Computed values

According to DFT-r2SCAN, B2MgN2 (space group P63/mmc) has a cell volume (Z = 2) of 72.00 Å³ and a volume per atom of 7.200 Å³.
At the PBE+U level, CdCsGdSe3 (space group Cmcm) shows a unit-cell volume (Z = 4) of 804.2 Å³ and a volume per atom of 33.51 Å³.